Task: estimate the r²SCAN+rVV10 result for IrRh3S6 (space group P-1).
Answer: ΔE_f -0.62 eV per atom

Task: estimate the r2SCAN result for InZn2Pt (space group P63/mmc).
Answer: ΔE_f -0.33 eV per atom

Q: What does r2SCAN give for PtCoFe2 (space group I4/mmm)?
A: The ΔE_f is -0.18 eV per atom.

Task: estimate the r²SCAN+U result for V4TlO8 (space group Cm).
Answer: ΔE_f -2.32 eV per atom

Q: What does r²SCAN+rVV10 give for Tl6SeS2 (space group C2/m)?
A: The ΔE_f is -0.41 eV per atom.

Q: What does vdW-DF3-opt2 give for alpha-Zn3P2 (space group P42/nmc)?
A: The ΔE_f is -0.18 eV per atom.
When Zn3P2 (P42/nmc) is measured, the formation enthalpy is -159.1 kJ/mol (298 K).

Task: estimate the r2SCAN result for CuCaN (space group P42/mmc).
Answer: ΔE_f -0.66 eV per atom

Q: What does r²SCAN+rVV10 give for C15 Bi2Rb?
A: The ΔE_f is -0.38 eV per atom.

Task: estimate the r2SCAN result for ScNb2O6 (space group P21/c).
Answer: ΔE_f -3.14 eV per atom

Task: estimate the mBEEF result for Al5PtTi2 (space group Cmmm) (remark: doubtful: it includes the strain energy of another functional's geometry).
Answer: ΔE_f -0.71 eV per atom

Q: What does revTPSS give for PbCl2-type BaI2?
A: The ΔE_f is -1.92 eV per atom.
In the lab, it shows a formation enthalpy of -605 kJ/mol, or -2.09 eV/atom (298 K).

Q: What does r2SCAN give for Mn5Fe (space group Amm2)?
A: The ΔE_f is 0.53 eV per atom.

Task: estimate the r²SCAN+rVV10 result for NpBaO4 (space group Pbcm).
Answer: ΔE_f -3.32 eV per atom

Task: estimate the PBEsol result for o-Zr3N4.
Answer: ΔE_f -1.69 eV per atom

Q: What does HSE06 give for Ti4C3O (space group Cmmm)?
A: The ΔE_f is -1.49 eV per atom.

Q: What does WC give for SrBaC2O6 (space group Pm)?
A: The ΔE_f is -2.32 eV per atom.